Simulation summary

YPt2Sn (space group Cmcm) | r2SCAN | mean Bader charge (Y): 1.82 e | mean Bader charge (Pt): -1.19 e | mean Bader charge (Sn): 0.55 e
ilmenite CdTiO3 (space group R-3) | r2SCAN | mean Bader charge (Cd): 1.36 e | mean Bader charge (Ti): 2.32 e | mean Bader charge (O): -1.23 e
O6RuTaZn (space group P4_2nm) | r2SCAN | mean Bader charge (Zn): 1.44 e | mean Bader charge (Ru): 2.20 e | mean Bader charge (Ta): 3.03 e | mean Bader charge (O): -1.11 e
YRh4In3 (space group R-3m) | r2SCAN | mean Bader charge (Y): 1.65 e | mean Bader charge (Rh): -0.82 e | mean Bader charge (In): 0.55 e
CsGePuSe3 (space group P2_1/m) | r2SCAN+rVV10 | mean Bader charge (Cs): 0.80 e | mean Bader charge (Pu): 1.72 e | mean Bader charge (Ge): 0.58 e | mean Bader charge (Se): -1.03 e
GaNbNi2 (space group P6_3/mmc) | r2SCAN | mean Bader charge (Ni): -0.71 e | mean Bader charge (Nb): 1.29 e | mean Bader charge (Ga): 0.12 e
Sc2ZrAu6 (space group C2/m) | r2SCAN | mean Bader charge (Sc): 1.69 e | mean Bader charge (Zr): 1.82 e | mean Bader charge (Au): -0.87 e
NbNiPtRh (space group I-4m2) | r2SCAN | mean Bader charge (Nb): 1.53 e | mean Bader charge (Ni): -0.07 e | mean Bader charge (Rh): -0.50 e | mean Bader charge (Pt): -0.96 e
CuGa8 (space group I4/mmm) | r2SCAN | mean Bader charge (Cu): -0.10 e | mean Bader charge (Ga): 0.01 e
CaMnB2O5 (space group P21/c) | r2SCAN+U | mean Bader charge (Ca): 1.65 e | mean Bader charge (Mn): 1.57 e | mean Bader charge (B): 2.41 e | mean Bader charge (O): -1.61 e
Ag3Cu3Zn2 (space group Amm2) | r2SCAN | mean Bader charge (Cu): -0.01 e | mean Bader charge (Ag): -0.19 e | mean Bader charge (Zn): 0.30 e
Rh3SiSr2 (space group R-3m) | r2SCAN | mean Bader charge (Sr): 1.25 e | mean Bader charge (Rh): -0.82 e | mean Bader charge (Si): -0.04 e